Q: What does r²SCAN give for Hf4Sc3N8 (C2/m)?
A: The CIELAB lightness is 54, the CIELAB a* is -3, the CIE b* is -9 and the C*_ab is 10.

Task: estimate the r²SCAN result for IrRh2HfB (P4/mmm).
Answer: CIELAB lightness 71, CIELAB a* 3, CIE b* -11 and C*_ab 11

Q: What does r²SCAN give for Ag4As (I4/m)?
A: The CIELAB lightness is 81, the CIELAB a* is 0.00, the CIE b* is 1 and the C*_ab is 1.

Q: What does r²SCAN give for AuNiZr4 (P4/mcc)?
A: The CIELAB lightness is 82, the CIELAB a* is 2, the CIE b* is 6 and the C*_ab is 7.

Q: What does r²SCAN give for AlRh5Ta2 (Pbam)?
A: The CIELAB lightness is 79, the CIELAB a* is 0.00, the CIE b* is -1 and the C*_ab is 1.

Q: What does r²SCAN give for MoTiN2 (P4/mmm)?
A: The CIELAB lightness is 89, the CIELAB a* is -2, the CIE b* is 8 and the C*_ab is 9.

Q: What does r²SCAN give for Mn4CrV3 (P4/mmm)?
A: The CIELAB lightness is 74, the CIELAB a* is 4, the CIE b* is 1 and the C*_ab is 4.

Q: What does r²SCAN give for Al3Pt2Ca (P6/mmm)?
A: The CIELAB lightness is 86, the CIELAB a* is 2, the CIE b* is 14 and the C*_ab is 15.

Task: estimate the r²SCAN result for In4Mg6Ba (P-6m2).
Answer: CIELAB lightness 87, CIELAB a* 1, CIE b* -1 and C*_ab 2

Task: estimate the r²SCAN result for Ga3Zn4AgLa2 (P-4m2).
Answer: CIELAB lightness 79, CIELAB a* -2, CIE b* 2 and C*_ab 3

Q: What does r²SCAN give for CrW4Ta5 (P4/mmm)?
A: The CIELAB lightness is 75, the CIELAB a* is 3, the CIE b* is -1 and the C*_ab is 3.

Task: estimate the r²SCAN result for SnIn2Zn (P4/mmm).
Answer: CIELAB lightness 95, CIELAB a* -1, CIE b* -1 and C*_ab 1